Calculated properties

## La7Rh5 (C2/m)
r²SCAN results
volume of the unit cell (24 atoms): 664.8 Å³
volume per atom: 27.70 Å³

## TeS2 (R-3m)
PET-OMat-S+D3(BJ) (machine-learned potential) results
cell volume V (hexagonal axes): 220.4 Å³
number of formula units Z: 3

## ZrTiSe4 (P2/m)
PBE+D3(BJ) results
unit cell volume: 134.1 Å³
number of formula units Z: 1
volume per atom: 22.36 Å³

## NaCaP (P-62m)
r²SCAN results
cell volume: 203.6 Å³
number of formula units Z: 3